DFT results

strontium orthoborate (Sr₃(BO₃)₂) [R3̄c, #167] by self-consistent phonons (a learned potential corrected by r²SCAN, on DFT's structure as the potential relaxed it when warm) => minimum T with no imaginary phonon modes (SCPH + r²SCAN-corrected MLIP) 0.0 K, σ^A (300 K, SCPH, r2SCAN-corrected MLIP, no zero-point motion) 0.21, SCPH static frequency of the lowest cell-doubling phonon at 300 K with an r2SCAN-corrected MLIP 41 1/cm, static SCPH frequency of the lowest zone-center optical mode at 300 K using an r2SCAN-corrected MLIP 49 1/cm, static frequency of the softest supercell mode at 300 K from SCPH with an r2SCAN-corrected MLIP 41 1/cm, lattice vibrational entropy at T = 300 K (SCPH, ML force field corrected to r2SCAN) 217 J/(mol K)
orthorhombic InS [Pnnm] by self-consistent phonons (a learned potential corrected by r²SCAN+rVV10, on DFT's structure as the potential relaxed it when warm) => minimum T with no imaginary phonon modes (SCPH + r²SCAN-corrected MLIP) 0.0 K, σ^A (600 K, SCPH, r2SCAN-corrected MLIP, no zero-point motion) 0.33, SCPH static frequency of the lowest cell-doubling phonon at 600 K with an r2SCAN-corrected MLIP 28 1/cm, static SCPH frequency of the lowest zone-center optical mode at 600 K using an r2SCAN-corrected MLIP 40 1/cm, static frequency of the softest supercell mode at 600 K from SCPH with an r2SCAN-corrected MLIP 28 1/cm, lattice vibrational entropy at T = 600 K (SCPH, ML force field corrected to r2SCAN) 103.4 J/(mol K)
InGeTe3 [P-31m] by self-consistent phonons (a learned potential corrected by r²SCAN+rVV10, on DFT's structure as the potential relaxed it when warm) => minimum T with no imaginary phonon modes (SCPH + r²SCAN-corrected MLIP) 0.0 K, σ^A (300 K, SCPH, r2SCAN-corrected MLIP, no zero-point motion) 0.24, SCPH static frequency of the lowest cell-doubling phonon at 300 K with an r2SCAN-corrected MLIP 16 1/cm, static SCPH frequency of the lowest zone-center optical mode at 300 K using an r2SCAN-corrected MLIP 33 1/cm, static frequency of the softest supercell mode at 300 K from SCPH with an r2SCAN-corrected MLIP 16 1/cm, lattice vibrational entropy at T = 300 K (SCPH, ML force field corrected to r2SCAN) 221.5 J/(mol K)
Ag2CuSbO4 [P1] by self-consistent phonons (a learned potential corrected by r²SCAN, on DFT's structure as the potential relaxed it when warm) => minimum T with no imaginary phonon modes (SCPH + r²SCAN-corrected MLIP) 0.0 K, σ^A (300 K, SCPH, r2SCAN-corrected MLIP, no zero-point motion) 0.32, SCPH static frequency of the lowest cell-doubling phonon at 300 K with an r2SCAN-corrected MLIP 24 1/cm, static SCPH frequency of the lowest zone-center optical mode at 300 K using an r2SCAN-corrected MLIP 51 1/cm, static frequency of the softest supercell mode at 300 K from SCPH with an r2SCAN-corrected MLIP 24 1/cm, lattice vibrational entropy at T = 300 K (SCPH, ML force field corrected to r2SCAN) 254.4 J/(mol K)
aluminium monotelluride (AlTe) [P6₃/mmc, #194] by self-consistent phonons (a learned potential corrected by r²SCAN+rVV10, on DFT's structure as the potential relaxed it when warm) => minimum T with no imaginary phonon modes (SCPH + r²SCAN-corrected MLIP) 0.0 K, σ^A (600 K, SCPH, r2SCAN-corrected MLIP, no zero-point motion) 0.27, SCPH static frequency of the lowest cell-doubling phonon at 600 K with an r2SCAN-corrected MLIP 9 1/cm, static SCPH frequency of the lowest zone-center optical mode at 600 K using an r2SCAN-corrected MLIP 13 1/cm, static frequency of the softest supercell mode at 600 K from SCPH with an r2SCAN-corrected MLIP 9 1/cm, lattice vibrational entropy at T = 600 K (SCPH, ML force field corrected to r2SCAN) 104.0 J/(mol K)